First-principles data

When NbN₂F₅ (Imm2) is calculated with r2SCAN and r2SCAN+rVV10, the highest infrared-active longitudinal optical mode frequency is 2416 cm^-1.

When MgGaB4 (Immm) is calculated with MS2, the N(E) within ~0.2 eV of EF is 0.144 states/eV per atom.

When alpha-Ti (P63/mmc) is calculated with r²SCAN, the main Raman peak position is 147 cm^-1.

When Nb_Si in melt-quenched amorphous silicon-nitrogen-oxygen (40 at.% Si, 40 at.% N and 20 at.% O) (arithmetic mean over sites) is calculated with HSE (remark: this method missed its lab check in oxides; a learned potential made the glass), the vertical charge transition level above the VBM, charge +1 to 0 is 2.77 eV, the vertical CTL (+1 → 0) depth from the CBM is 1.92 eV, the vertical charge transition level above the VBM, charge 0 to +1 is 1.03 eV, the vertical CTL (0 → +1) depth from the CBM is 3.66 eV, the vertical charge transition level above the VBM, charge 0 to -1 is 4.29 eV and the vertical CTL (0 → -1) depth from the CBM is 0.40 eV.

When LaS on GaP(001) is calculated with r²SCAN, the energy per unit interface area is 0.60 J m⁻².

We ran r²SCAN on Ca₂MgBiN (P4/mmm) and found that its solar absorptance αs (opaque) is 68 %, its T_vis of a 10 nm film is 50 %, its width of the hyperbolic region is 0.00 eV and its average interband ε₂ between 800 and 2500 nm is 3.9.

When LaLuCu₂O₂Se₂ (P4mm) (+2% biaxial strain in (100), no Poisson relaxation) is calculated with TASK, the calculated Eg is 2.01 eV.

We ran r2SCAN+rVV10 on La₂Co₂PbSi (P4mm) and found that its heat of formation is -0.43 eV per atom.

We ran r2SCAN+D3(BJ) on HfSe₂ (hafnium(IV) selenide) (R-3m) (at a pressure of 0.5 GPa) and found that its frequency of the lowest Γ-point optical mode (negative values denote imaginary frequencies) is 105.2 cm^-1, its mean κ_lat (T = 300 K) is 8.932 W/(m·K), its lattice thermal conductivity κ⊥ (normal to c) at room temperature is 12.19 W/(m·K), its c-axis component of the lattice thermal conductivity tensor at room temperature is 2.426 W/(m·K) and its Tr(κL)/3 at room temperature with zero isotopic mass variance is 9.015 W/(m·K).

When melt-quenched amorphous silicon-nitrogen (56 at.% Si and 44 at.% N, 2.637 g/cm3) is calculated with r2SCAN+rVV10 (remark: a learned potential made the glass; this method failed its lab check; its conductivities tend to be low), the Allen–Feldman thermal conductivity κAF at room temperature is 1.04 W/(m·K) and the α(300 K) is 0.556 mm²/s.

When TiTe2 (C2/m) is calculated with PBEsol+DMFT, the maximum dynamically screened moment of a d shell in the paramagnetic state is 0.125 μ_B, the maximum instantaneous local moment of a d shell is 1.554 μ_B and the quasiparticle mass enhancement is 1.158.

When Sc₄PdAg₃ (P4/mmm) is calculated with r²SCAN, the bulk modulus K is 96 GPa.

When Pb4Fe3ScO4(BO3)4 (P21/c) is calculated with r2SCAN+U+rVV10, the calculated Eg is 2.58 eV.

We ran r²SCAN on Sr2RhIrN2 (Pmmm) and found that its average Sr Bader charge is 1.46 e, its average Rh Bader charge is -0.14 e, its average Ir Bader charge is -0.17 e and its average N Bader charge is -1.30 e.

When Sn₅W₈O₂₂ (P6₃/m) is calculated with r²SCAN, the shortest W–O bond length is 1.81 Å and the shortest Sn–O bond length is 2.11 Å.

We ran r²SCAN on the (100) facet of PtNi₃ (I4/mmm) (thickness t = 5.4 Å) and found that its net magnetization is 0.74 μ_B/atom.

We ran GGA-PBEsol on Ta4GaB (P4/mcc) and found that its heat of formation is -0.46 eV per atom.

When Vac_S in NbS₃ (niobium trisulphide) (P2₁/c) (4e (0.38, 0.16, 0.59), under optimal growth conditions for forming this defect) is calculated with r2SCAN+rVV10 with HSE06 band edges (remark: further charges may be stable), the defect formation energy of the 0 charge state for EF at the valence band edge is 0.71 eV.

We ran r²SCAN on the (010) facet of PaNi (Cmcm) (non-spin-polarized) and found that its surface energy is 1.51 J m⁻².

When MgZrInGa (Pmmm) is calculated with r²SCAN, the unscreened intraband plasma energy is 5.15 eV, the unscreened plasma energy (minimum over polarisation directions) is 4.90 eV, the lowest plasmon energy ħω_pl is 13.96 eV, the solar absorptance αs (opaque) is 44 %, the T_vis of a 10 nm film is 18 % and the width of the hyperbolic region is 0.00 eV.

We ran r²SCAN on Gd₃Mg₂Au₃In (Amm2) and found that its principal EFG component Vzz at the Mg site is 0.30 ×10²¹ V/m², its EFG asymmetry (Mg) is 0.08, its Mg quadrupolar coupling constant CQ (absolute value) is 1.44 MHz, its highest NQR transition frequency for Mg is 0.432 MHz, its principal EFG component Vzz at the In site is -6.26 ×10²¹ V/m² and its EFG asymmetry (In) is 0.56.

When Sc2Pd5Bi3 (Pc) is calculated with r2SCAN+rVV10, the density is 9.98 g/cc, the decomposition energy (negative if stable) is 77 meV/atom, the cohesion energy is 4.45 eV per atom and the DOS at EF is 0.37 per eV per atom.

When CdSnSbP (I212121) (at 600 K) is calculated with r2SCAN+rVV10, the phononic part of the thermal conductivity is 2.4 W/(m·K), the phonon thermal conductivity of the isotopically pure crystal is 2.4 W/(m·K), the phonon thermal conductivity for a grain size of 100 nm is 1.4 W/(m·K), the phonon thermal diffusivity Dph is 1.8 mm²/s, the CV is 1.38 MJ/(m³ K) and the Cv-weighted anharmonic phonon linewidth as % of frequency is 3.2.

When HfPd5As (P4/mmm) is calculated with r²SCAN, the plasma frequency is 2.97 eV, the RMS Fermi velocity is 3.69 ×10⁵ m/s, the bulk resistivity × electron mean free path is 22.7 ×10⁻¹⁶ Ω m², the plasma frequency along the direction where it is lowest is 2.97 eV, the maximum Drude plasma frequency is 2.98 eV and the resistivity scaling figure of merit ρλ for the best axis is 20.7 ×10⁻¹⁶ Ω m².

When Cu₃TeS₃F (R3m) is calculated with r²SCAN, the main Raman peak position is 359 cm^-1, the percentage of the total Raman spectral area in the strongest line is 53, the scattering efficiency of the strongest Raman-active phonon is 67000 ×10⁻⁹ per cm per sr, the Raman scattering efficiency integrated over the whole spectrum is 130000 ×10⁻⁹ per cm per sr and the mean ε∞ is 9.61.

When VRuAs (F-43m) is calculated with r²SCAN, the C11 is 266 GPa, the C12 is 164 GPa and the C44 is 71.9 GPa.

When Ni₆PdPt₃ (P2₁/m) is calculated with r²SCAN, the principal EFG component Vzz at the Pd site is -1.90 ×10²¹ V/m², the EFG asymmetry (Pd) is 0.40, the Pd quadrupolar coupling constant CQ (absolute value) is 30.3 MHz and the highest NQR transition frequency for Pd is 8.82 MHz.

When Cu deposited on InGaP₂(001) is calculated with r2SCAN with HSE06 band edges (remark: this method failed a lab check: a barrier's change between two contacts on one III–V crystal; this method failed a lab check: a barrier's change between two nitrides or other such compounds on Si or Ge), the electron barrier height is 0.81 eV and the hole barrier height is 0.92 eV.

When Mg₄MnRh₅ (P4/mmm) is calculated with r²SCAN, the Mn-3d N(EF) per eV per Mn atom is 0.37 and the Rh-4d N(EF) per eV per Rh atom is 0.62.

When Li2Ba2AsP (P-6m2) is calculated with HSE, the calculated minimum direct band gap is 1.61 eV and the calculated band-gap energy (incl. SOC) is 1.54 eV.

We ran r²SCAN on Rb₂PbGeO₄ (Pmmn) and found that its electron effective mass me* along the a direction is 0.92 m₀, its me* along c is 1.0 m₀ and its me* along b is 1.4 m₀.

We ran MN12-SX on PdGeS₂Se (C2/m) and found that its calculated Eg is 1.97 eV.